Compound	Symmetry	Theory	Real dielectric function ε1(633 nm)	Absorptive part ε2 of the complex permittivity for 633 nm light
Co2TiSc	P4/mmm	r²SCAN	12	19